indium(III) phosphide, vacancy–Se complex ($\mathrm{V_{P}}$–$\mathrm{Se_{P}}$) / HSE (remark: the host may rearrange around Se_P–v_P(0)) / metastable transition level above valence band (+1/0): 0.67 eV / metastable transition level below conduction band (+1/0): 0.68 eV